First-principles data

compound; symmetry; case; method; LDA equilibrium volume [A^3/atom]; LDA formation energy [eV atom⁻¹]
I4 Na4 S1 Sr1; No. 59; compare: mixture; LDA; 29.47; -1.437
O12 Sc2 Si3 Sr3; No. 230; compare: mixture; LDA; 11.85; -3.517
Ba1 Cl4 Li2; No. 121; compare: mixture; LDA; 22.62; -2.211
B2 C1 V2; No. 166; compare: mixture; LDA; 7.95; -0.664